- monoclinic Ba2MgSn3 (Cm): r2SCAN meta-GGA resistivity times mean free path along worst axis 353 ×10⁻¹⁶ Ω m²
- monoclinic Rb3Ag2PuCl9 (C2/m): r2SCAN+U resistivity times mean free path along worst axis 223 ×10⁻¹⁶ Ω m², spin polarisation of current 96 %
- monoclinic Sc3AsTe (P21/m): r2SCAN meta-GGA resistivity times mean free path along worst axis 49.6 ×10⁻¹⁶ Ω m²
- orthorhombic Pt6Cu5Sn (Cmmm): r2SCAN meta-GGA resistivity times mean free path along worst axis 11.1 ×10⁻¹⁶ Ω m²
- orthorhombic Au11Bi3 (Immm): r2SCAN meta-GGA resistivity times mean free path along worst axis 27.6 ×10⁻¹⁶ Ω m²
- Sc3Hf4TaN8 (R-3m): r2SCAN meta-GGA resistivity times mean free path along worst axis 12.3 ×10⁻¹⁶ Ω m²
- La3CSe2 (C2/c): r2SCAN+rVV10 resistivity times mean free path along worst axis 31.3 ×10⁻¹⁶ Ω m²
- tetragonal HfZrAg3 (P4/nmm): r2SCAN meta-GGA resistivity times mean free path along worst axis 71.5 ×10⁻¹⁶ Ω m²
- Ta2V (Cmcm): r2SCAN meta-GGA resistivity times mean free path along worst axis 38.5 ×10⁻¹⁶ Ω m²
- tetragonal VAgAl (P4/nmm): r2SCAN meta-GGA resistivity times mean free path along worst axis 85.3 ×10⁻¹⁶ Ω m²
- tetragonal Sc4Mg3Co (P4/mmm): r2SCAN meta-GGA resistivity times mean free path along worst axis 42.3 ×10⁻¹⁶ Ω m², spin polarisation of current 31 %
- Li3Mn2NpSe6 (C2/m): r2SCAN meta-GGA resistivity times mean free path along worst axis 85.0 ×10⁻¹⁶ Ω m², spin polarisation of current 100 %
- Pd8Cu2Bi (C2/m): r2SCAN meta-GGA resistivity times mean free path along worst axis 17.3 ×10⁻¹⁶ Ω m²
- orthorhombic ordered Mg0.5Zn1.5Cu (Cmcm): r2SCAN meta-GGA resistivity times mean free path along worst axis 14.2 ×10⁻¹⁶ Ω m²
- Pd5Ga2Al (Pbam): r2SCAN meta-GGA resistivity times mean free path along worst axis 21.7 ×10⁻¹⁶ Ω m²
- BaPdPtSn2 (I-4m2): r2SCAN meta-GGA resistivity times mean free path along worst axis 21.8 ×10⁻¹⁶ Ω m²
- monoclinic Ca6Cu2Sn7 (C2/m): r2SCAN meta-GGA resistivity times mean free path along worst axis 280 ×10⁻¹⁶ Ω m²
- Sc2NiAl (Pmm2): r2SCAN meta-GGA resistivity times mean free path along worst axis 45.9 ×10⁻¹⁶ Ω m²
- hexagonal La2PdSb2 (P63mc): r2SCAN+rVV10 resistivity times mean free path along worst axis 454 ×10⁻¹⁶ Ω m²
- trigonal TaSeS (P-3m1): r2SCAN+rVV10 resistivity times mean free path along worst axis 210 ×10⁻¹⁶ Ω m², spin polarisation of current 12 %
- tetragonal Mg2AuIn2 (I4/mmm): r2SCAN meta-GGA resistivity times mean free path along worst axis 10.7 ×10⁻¹⁶ Ω m²
- Y4CuS2 (Cmcm): r2SCAN meta-GGA resistivity times mean free path along worst axis 52.1 ×10⁻¹⁶ Ω m²
- monoclinic Ag3IrCl6F2 (C2/m): r2SCAN meta-GGA resistivity times mean free path along worst axis 124 ×10⁻¹⁶ Ω m², spin polarisation of current -86 %
- Ta2Nb4C3As3 (C2/c): r2SCAN meta-GGA resistivity times mean free path along worst axis 15.5 ×10⁻¹⁶ Ω m²
- Zr2CuAs (P21/m): r2SCAN meta-GGA resistivity times mean free path along worst axis 32.8 ×10⁻¹⁶ Ω m²
- tetragonal PtCu4Au3 (I4/mmm): r2SCAN meta-GGA resistivity times mean free path along worst axis 10.9 ×10⁻¹⁶ Ω m²
- Tl2PuSnS4 (P2/m): r2SCAN+rVV10 resistivity times mean free path along worst axis 516 ×10⁻¹⁶ Ω m²
- orthorhombic Hf3Ru4Ga (Pmmm): r2SCAN meta-GGA resistivity times mean free path along worst axis 23.7 ×10⁻¹⁶ Ω m²
- orthorhombic AuIn (Cmcm): r2SCAN meta-GGA resistivity times mean free path along worst axis 12.9 ×10⁻¹⁶ Ω m²
- Y6CoPd2 (P21/c): r2SCAN meta-GGA resistivity times mean free path along worst axis 35.2 ×10⁻¹⁶ Ω m²
- monoclinic La3PdZn (C2/m): r2SCAN meta-GGA resistivity times mean free path along worst axis 38.0 ×10⁻¹⁶ Ω m²
- hexagonal Cr4InGeN2 (P-6m2): r2SCAN meta-GGA resistivity times mean free path along worst axis 128 ×10⁻¹⁶ Ω m²